Ge1 Si1 Ti1 (Fdd2, No. 43), spin-orbit: if heavy by r²SCAN -> minimum over directions of the phonon-limited resistivity ρ at room temperature (r2SCAN, with SOC correction if any) 12.30 uOhm cm, maximum-to-minimum directional resistivity ratio from r2SCAN with any spin-orbit coupling correction 1.14, phonon-limited resistivity at 77 K from the Ziman formula (r2SCAN, including any spin-orbit correction) 1.25 uOhm cm, temperature coefficient of the phonon-limited resistivity at room temperature (r2SCAN, with any spin-orbit correction) 0.398 % per K, Drude relaxation time at room temperature (r2SCAN, with any spin-orbit correction) 13.9 fs, Drude plasma frequency from r2SCAN, SOC-corrected where applicable 5.16 eV
N4 Nb1 Sc3 (Pm-3m, No. 221), spin-orbit: if heavy by r²SCAN -> minimum over directions of the phonon-limited resistivity ρ at room temperature (r2SCAN, with SOC correction if any) 21.49 uOhm cm, maximum-to-minimum directional resistivity ratio from r2SCAN with any spin-orbit coupling correction 1.00, phonon-limited resistivity at 77 K from the Ziman formula (r2SCAN, including any spin-orbit correction) 2.19 uOhm cm, temperature coefficient of the phonon-limited resistivity at room temperature (r2SCAN, with any spin-orbit correction) 0.428 % per K, Drude relaxation time at room temperature (r2SCAN, with any spin-orbit correction) 6.6 fs, Drude plasma frequency from r2SCAN, SOC-corrected where applicable 5.89 eV
N4 Ti1 Zr3 (R-3m, No. 166) by r²SCAN -> minimum over directions of the phonon-limited resistivity ρ at room temperature (r2SCAN, with SOC correction if any) 20.99 uOhm cm
Cu1 Nb1 Zr1 (P4/nmm, No. 129) by r²SCAN -> minimum over directions of the phonon-limited resistivity ρ at room temperature (r2SCAN, with SOC correction if any) 23.84 uOhm cm
Ag6 Li1 Mg1 (Fm-3m, No. 225), spin-orbit: if heavy by r²SCAN -> minimum over directions of the phonon-limited resistivity ρ at room temperature (r2SCAN, with SOC correction if any) 3.41 uOhm cm, maximum-to-minimum directional resistivity ratio from r2SCAN with any spin-orbit coupling correction 1.00, phonon-limited resistivity at 77 K from the Ziman formula (r2SCAN, including any spin-orbit correction) 0.62 uOhm cm, temperature coefficient of the phonon-limited resistivity at room temperature (r2SCAN, with any spin-orbit correction) 0.356 % per K, τ_Drude(300 K) 21.5 fs, r2SCAN plasma frequency 8.18 eV